Computed values

Calculations on Se2Te (space group R-3m) with r2SCAN + spin-orbit coupling (remark: The undoped crystal's own electrons and holes change the coefficient by 10 μV/K or more up to 10¹⁹ per cm³ at 300 K, up to 10²⁰ at 600 K and up to 10²⁰ at 900 K, and the second set's often at heavier doping and lower temperature too. Those values, of which some even have their sign reversed, hang on the gap, and on giving electrons and holes the same relaxation time. r2SCAN usually makes a gap too narrow. HSE06 gives these bands a gap of 0.32 eV) yield a undoped conductivity over relaxation time (300 K) of 0.11 ×10¹⁸ per Ω m s, a undoped conductivity over relaxation time (600 K) of 1.2 ×10¹⁸ per Ω m s and a undoped conductivity over relaxation time (900 K) of 3.2 ×10¹⁸ per Ω m s.